Computed values

DFT (r2SCAN) predicts that Ag<sub>5</sub>GaMgZn<sub>2</sub> in Cmc2<sub>1</sub>, orthorhombic has an electrons per atom (filled shells, Ag 4d) of 9.8, a band centre from the Fermi level (filled shells, Ag 4d) of -5.17 eV, an electrons per atom (filled shells, Zn 3d) of 10, a band centre from the Fermi level (filled shells, Zn 3d) of -7.61 eV, an electrons per atom (filled shells, Ga 4s) of 1.5 and a band centre from the Fermi level (filled shells, Ga 4s) of -6.31 eV.
DFT (r2SCAN) predicts that TiNbVZn in P4mm has an electrons per atom (filled shells, Zn 3d) of 9.9 and a band centre from the Fermi level (filled shells, Zn 3d) of -7.16 eV.
DFT (r2SCAN) predicts that K<sub>2</sub>O<sub>7</sub>Sb<sub>4</sub> in C2/c, monoclinic has an electrons per atom (filled shells, O 2p) of 5.1 and a band centre from the valence band top (filled shells, O 2p) of -2.97 eV.
DFT (r2SCAN) gives C<sub>2</sub>Hf<sub>4</sub>InSe in P-6m2, hexagonal an electrons per atom (filled shells, C 2p) of 3.3, a band centre from the Fermi level (filled shells, C 2p) of -3.83 eV, an electrons per atom (filled shells, Se 4p) of 4.5 and a band centre from the Fermi level (filled shells, Se 4p) of -5.01 eV.
DFT (r2SCAN) gives UN in R-3m an electrons per atom (filled shells, U 6d) of 2.0, a band centre from the Fermi level (filled shells, U 6d) of -3.00 eV, an electrons per atom (filled shells, U 5f) of 2.7, a band centre from the Fermi level (filled shells, U 5f) of -0.98 eV, an electrons per atom (filled shells, N 2p) of 3.7 and a band centre from the Fermi level (filled shells, N 2p) of -3.89 eV.
DFT (r2SCAN) predicts that CoHoIn<sub>5</sub> in P4/mmm, tetragonal has an electrons per atom (filled shells, In 5p) of 2.0 and a band centre from the Fermi level (filled shells, In 5p) of -3.47 eV.
DFT (r2SCAN) predicts that Al<sub>3</sub>Th in P6<sub>3</sub>/mmc, hexagonal has an electrons per atom (filled shells, Th 6d) of 3.2, a band centre from the Fermi level (filled shells, Th 6d) of -2.53 eV, an electrons per atom (filled shells, Th 5f) of 0.4, a band centre from the Fermi level (filled shells, Th 5f) of -1.32 eV, an electrons per atom (filled shells, Al 3p) of 2.0 and a band centre from the Fermi level (filled shells, Al 3p) of -3.30 eV.
DFT (r2SCAN) predicts that AlCuNbZn in Pmmm, orthorhombic has an electrons per atom (filled shells, Nb 4d) of 4.9, a band centre from the Fermi level (filled shells, Nb 4d) of -1.96 eV, an electrons per atom (filled shells, Cu 3d) of 9.7, a band centre from the Fermi level (filled shells, Cu 3d) of -2.98 eV, an electrons per atom (filled shells, Zn 3d) of 9.9 and a band centre from the Fermi level (filled shells, Zn 3d) of -7.23 eV.